Calculated properties

Crystal	Symmetry	Case	Method	Remark	Result
Zr5Si3	I4/mcm	-	r2SCAN	-	wavelength (dip in reflectance) 570 nm; reflectance (dip in reflectance) 43 %
Au2ZrSn	P4/mmm	-	r2SCAN	-	absorption of a small sphere in water (400 to 700 nm) 14 μm²/μm³; absorption of a small sphere in water (700 to 1350 nm) 6.2 μm²/μm³
Ba3SrYb2Re2O12	Cm	-	HSE06	-	computed band gap 0.64 eV
TlIn3F6(102)	P4/mmm	-	r²SCAN+rVV10	perhaps lowered by a distortion	surface energy 0.16 J/m2
DyMg2Cr3S8	R-3m	-	HSE06	with a line 99% as strong at 367 cm⁻¹	frequency of the strongest infrared line in HSE06 305 cm⁻¹
Y2O3 glass	-	point defect Co_Y	HSE06	this method failed its lab check; a learned potential made the glass	standard deviation over sites of the transition level above valence band (+1/0) 0.23 eV; standard deviation over sites of the transition level above valence band (0/-1) 0.26 eV; standard deviation over sites of the transition level above valence band (-1/-2) 0.32 eV
Pt7AlGe2	I4/mmm	Sb substituting for Ge, 1 in 6	r2SCAN	-	lattice constant a 3.971 Å; lattice constant c 20.50 Å; mean distance from the doped site to its 8 nearest neighbours 2.664 Å; change in volume per atom 1.986 %
SrMnO2I	Cmcm	-	r²SCAN+U	-	volume 21.6 Å³/atom
SrCoAl2	Cmcm	-	r2SCAN	-	unscreened plasma energy of free electrons 3.05 eV; least unscreened plasma energy over polarisations 1.23 eV; lowest plasmon 12.83 eV; plasmonic quality −ε1/ε2 at 633 nm 0.34; sunlight absorbed by an opaque piece 44 %; daylight through a 10 nm film 44 %
Sc4NS	C2/m	-	r2SCAN	-	interband ε2 (0.5 eV) 48; interband ε2 (0.75 eV) 38; interband ε2 (1 eV) 28; interband ε2 (1.25 eV) 20; interband ε2 (1.5 eV) 19; interband ε2 (2 eV) 13
LiYb2InGe2	Pnma	-	r2SCAN	-	resistivity times mean free path along worst axis 377 ×10⁻¹⁶ Ω m²
hexagonal sodium bismuthide	P6_3/mmc	n-type carriers	r²SCAN+SOC	The undoped crystal's own electrons and holes change the coefficient by 10 μV/K or more up to 10¹⁸ per cm³ at 300 K, up to 10¹⁹ at 600 K and up to 10¹⁹ at 900 K, and the second set's often at heavier doping and lower temperature too. Those values hang on the gap, and on giving electrons and holes the same relaxation time. r2SCAN can close a real gap	highest power factor over relaxation time (600 K) 2.3 ×10¹⁰ W/(m K² s); highest power factor over relaxation time (900 K) 4.6 ×10¹⁰ W/(m K² s)